Calculated properties

| Crystal | Space group | Functional | Remark | Result |
|---|---|---|---|---|
| TaMoAsBi | Imm2 | PET-OMAD-S (machine-learned potential) | doubtful: it relaxed to a cell whose proportions differ from the given one's by over 8% | formation energy 0.1 eV/atom |
| Tl2U2ZrSe6 | C2/m, No. 12 | r²SCAN+rVV10 | - | nearest neighbours (Zr–Se) 2.73 Å; nearest neighbours (U–Se) 2.90 Å; nearest neighbours (Tl–Se) 3.24 Å |
| Tl6Ba6Hf4IrTa7O36 | P3m1, No. 156 | r2SCAN | - | formation energy -2.9 eV/atom |
| Li2UNpN4 | I-4m2, No. 119 | r²SCAN shifted to the HSE06 gap | - | refractive index at 589 nm (across c) 3.47; refractive index at 589 nm (along c) 4.14 |